First-principles data

Ba2MgC6O6N6 (R-3), element: C by r2SCAN-L -> change of ¹³C's mean shielding with volume -0.23 ppm per %, largest span of ¹³C's shielding 116 ppm